| crystal | space group | case | measured | functional | result |
|---|---|---|---|---|---|
| Co3PtCu4 | #10 | - | - | PBEsol+DMFT | Sommerfeld coefficient 163.36 mJ/(mol K²) |
| ZrV2S4Se2 | #164 | -2.25% (0001) biaxial strain | - | PBEsol+DMFT | Sommerfeld coefficient 39.546 mJ/(mol K²) |
| MgWRh2 | #123 | - | - | DFT (r2SCAN) | energy above the ground-state hull 51 meV per atom; cohesive energy 5.47 eV/atom; electronic DOS g(E_F) 0.55 per eV per atom; bare electronic specific heat coefficient γ 5.16 mJ/(mol K²); density ρ 11.65 g/cm^3; SOC-corrected formation energy -0.324 eV/atom |
| Ir3Co | #187 | (11-20) surface plane, film thickness 5.4 Å | - | PBEsol+DMFT | Sommerfeld coefficient 46.96 mJ/(mol K²) |
| V7Ni | #139 | - | - | PBEsol+DMFT | Sommerfeld coefficient 21.224 mJ/(mol K²) |
| α-plumbous oxide (PbO) | #129 | - | heat capacity 45.8 J/(mol K) (litharge, 298 K) | r2SCAN+rVV10 | constant-volume heat capacity at 50 K 15.8 J/(mol K); constant-volume heat capacity at 100 K 26.2 J/(mol K); constant-volume heat capacity at 200 K 38.8 J/(mol K); constant-volume heat capacity at 298 K 44.0 J/(mol K); constant-volume heat capacity at 600 K 48.2 J/(mol K); constant-volume heat capacity at 1000 K 49.2 J/(mol K) |
| CeBi2Cu2O4S2 | I4/mmm | - | - | DFT (r2SCAN) | energy above the ground-state hull 10 meV per atom; cohesive energy 4.61 eV/atom; electronic DOS g(E_F) 0.46 per eV per atom; bare electronic specific heat coefficient γ 11.9 mJ/(mol K²); density ρ 7.86 g/cm^3; SOC-corrected formation energy -1.479 eV/atom |
| WRu3Al2 | #123 | +2% (100) biaxial strain | - | PBEsol+DMFT | Sommerfeld coefficient 7.614 mJ/(mol K²) |
| Cr3SnN | #115 | - | - | DFT (r2SCAN) | constant-volume heat capacity at 50 K 27.0 J/(mol K); constant-volume heat capacity at 100 K 64.5 J/(mol K); constant-volume heat capacity at 200 K 97.0 J/(mol K); constant-volume heat capacity at 298 K 109.5 J/(mol K); constant-volume heat capacity at 600 K 120.5 J/(mol K); constant-volume heat capacity at 1000 K 123.0 J/(mol K) |
| B2 RhAl | Pm-3m | - | - | PBEsol+DMFT | Sommerfeld coefficient 1.178 mJ/(mol K²) |
| Ca2PtNiGe2 | P-4m2 | - | - | PBEsol+DMFT | Sommerfeld coefficient 11.316 mJ/(mol K²) |
| HfZrCoSi2 | #119 | (100) surface plane, film thickness 3.8 Å | - | PBEsol+DMFT | Sommerfeld coefficient 16.750 mJ/(mol K²) |
| TlBa3US6 | #167 | - | - | r2SCAN+rVV10 | constant-volume heat capacity at 50 K 110 J/(mol K); constant-volume heat capacity at 100 K 191 J/(mol K); constant-volume heat capacity at 200 K 246 J/(mol K); constant-volume heat capacity at 298 K 261 J/(mol K); constant-volume heat capacity at 600 K 271 J/(mol K); constant-volume heat capacity at 1000 K 273 J/(mol K) |
| La6BiS4 | #63 | - | - | r2SCAN+rVV10 | energy above the ground-state hull 45 meV per atom; cohesive energy 5.66 eV/atom; electronic DOS g(E_F) 0.67 per eV per atom; bare electronic specific heat coefficient γ 17.5 mJ/(mol K²); density ρ 6.26 g/cm^3; SOC-corrected formation energy -1.999 eV/atom |
| ZrNi4Pt | #216 | - | - | a learned potential, harmonic, on a structure that the potential relaxed and DFT didn't | upper edge divided by lower edge of the lowest-frequency gap in the phonon spectrum computed with a machine-learning force field (1 without a gap) 1.13; zero-point energy from a machine-learned potential 34.9 meV per atom; vibrational entropy at 298 K from a machine-learning potential 184.2 J/(mol K) |
| Ti6CrGa2 | #189 | - | - | DFT (r2SCAN) | energy above the ground-state hull 71 meV per atom; cohesive energy 4.38 eV/atom; electronic DOS g(E_F) 0.62 per eV per atom; bare electronic specific heat coefficient γ 13.05 mJ/(mol K²); density ρ 5.36 g/cm^3 |
| MgCdHgTe3 | #8 | - | - | DFT (PBEsol) | lowest optical-branch frequency at the BZ center (negative for an imaginary mode) 27.39 1/cm; average linear thermal expansion coefficient at 300 K 3.571 10⁻⁶/K; macroscopic Grüneisen parameter at 300 K 0.361; Cp (300 K) 144.84 J/(mol K); entropy at 298.15 K 281.82 J/(mol K) |
| Na3VO4 | Imma | - | Na3VO4 (phase not stated): heat capacity 165 J/(mol K) | r2SCAN, harmonic, at constant volume | isochoric heat capacity at 298 K from r2SCAN harmonic lattice dynamics 156.0 J/(mol K) |
| La2Rh3Sn5 | #72 | - | - | DFT (r2SCAN) | energy above the ground-state hull 0.0 meV per atom; cohesive energy 4.84 eV/atom; electronic DOS g(E_F) 0.48 per eV per atom; bare electronic specific heat coefficient γ 11.4 mJ/(mol K²); density ρ 8.61 g/cm^3; SOC-corrected formation energy -0.787 eV/atom |
| TaTi2O6 | P-31m | (11-20) surface, 7.4 Å film | - | PBEsol+DMFT | Sommerfeld coefficient 28.494 mJ/(mol K²) |
| Cu4SnP10 | R3m | - | - | DFT (r2SCAN) | equilibrium volume at 300 K 18.31 Å3/atom; density at 300 K 4.13 g/cm^3; static-lattice bulk modulus 66 GPa; incompressibility at 0 K 65 GPa; incompressibility at 300 K 64 GPa; Cp at 300 K 321 J/(mol K) |
| Ca2ZnGa | #123 | - | - | DFT (r2SCAN) | energy above the ground-state hull 47 meV per atom; cohesive energy 2.48 eV/atom; electronic DOS g(E_F) 0.51 per eV per atom; bare electronic specific heat coefficient γ 4.84 mJ/(mol K²); density ρ 3.67 g/cm^3 |
| WFe2Ni | P4/mmm | +1.6% biaxial strain in the (001) plane, other dimensions held | - | PBEsol+DMFT | Sommerfeld coefficient 17.456 mJ/(mol K²) |
| cryolite-type sodium hexafluorogallate (Na3GaF6) | - | - | - | DFT (r2SCAN) | S_vib(50 K) 19 J/(mol K); S_vib(100 K) 70 J/(mol K); S_vib(200 K) 173 J/(mol K); S_vib(298 K) 253 J/(mol K); S_vib(600 K) 414 J/(mol K); S_vib(1000 K) 538 J/(mol K) |
| Sr2(O2)F2 | #12 | - | - | DFT (r2SCAN) | S_vib(50 K) 10.2 J/(mol K); S_vib(100 K) 42.0 J/(mol K); S_vib(200 K) 108.0 J/(mol K); S_vib(298 K) 157.2 J/(mol K); S_vib(600 K) 253.8 J/(mol K); S_vib(1000 K) 328.2 J/(mol K) |
| Ta7Fe6B8 | #175 | - | - | DFT (r2SCAN) | energy above the ground-state hull 44 meV per atom; cohesive energy 6.93 eV/atom; electronic DOS g(E_F) 0.25 per eV per atom; bare electronic specific heat coefficient γ 12.2 mJ/(mol K²); density ρ 12.43 g/cm^3; SOC-corrected formation energy -0.589 eV/atom |
| NiCu | Cmmm | - | - | DFT (r2SCAN) | energy above the ground-state hull 93 meV per atom; cohesive energy 4.18 eV/atom; electronic DOS g(E_F) 0.62 per eV per atom; bare electronic specific heat coefficient γ 2.94 mJ/(mol K²); density ρ 9.26 g/cm^3 |
| Ti2NbRh5 | #55 | - | - | DFT (r2SCAN) | energy above the ground-state hull 32 meV per atom; cohesive energy 6.07 eV/atom; electronic DOS g(E_F) 0.40 per eV per atom; bare electronic specific heat coefficient γ 7.52 mJ/(mol K²); density ρ 9.87 g/cm^3 |
| hexagonal close-packed metallic lithium (Li) | - | - | Li (Im-3m): linear thermal expansion coefficient 45 10⁻⁶/K (298 K), Grüneisen parameter 0.81, heat capacity 25 J/(mol K) (273 to 373 K, mean over 0-100 C), standard entropy 29.12 J/(mol K) (298.15 K) | DFT (PBEsol) | average linear thermal expansion coefficient at 300 K 37.16 10⁻⁶/K; macroscopic Grüneisen parameter at 300 K 0.820; Cp (300 K) 23.48 J/(mol K); entropy at 298.15 K 26.56 J/(mol K) |
| Y3CoZn2 | #62 | - | - | DFT (r2SCAN) | energy above the ground-state hull 29 meV per atom; cohesive energy 3.61 eV/atom; electronic DOS g(E_F) 0.57 per eV per atom; bare electronic specific heat coefficient γ 8.10 mJ/(mol K²); density ρ 5.76 g/cm^3 |
| Fe6CoRh | #123 | - | - | DFT (r2SCAN) | energy above the ground-state hull 24 meV per atom; cohesive energy 4.89 eV/atom; electronic DOS g(E_F) 0.32 per eV per atom; bare electronic specific heat coefficient γ 6.08 mJ/(mol K²); density ρ 8.57 g/cm^3 |
| Sr2In2Al | #12 | - | - | DFT (r2SCAN) | energy above the ground-state hull 9 meV per atom; cohesive energy 2.89 eV/atom; electronic DOS g(E_F) 0.42 per eV per atom; bare electronic specific heat coefficient γ 4.95 mJ/(mol K²); density ρ 4.65 g/cm^3 |